Simulation summary

compound & symmetry & theory & conventional cell volume (Z = 1) [Å³] & volume per atom [Å³] \\
\hline
Ga$_4$Co$_5$Mg & P4/mmm & MACE-MPA-0 (machine-learned potential) & 123.2 & 12.32 \\